First-principles data

According to DFT (r2SCAN), orthorhombic Sc<sub>3</sub>RuB<sub>7</sub> (Cmcm) has a λ⟨ω²⟩ (r2SCAN) of 916 meV² and an ω<sub>log</sub> (r2SCAN) of 44.7 meV.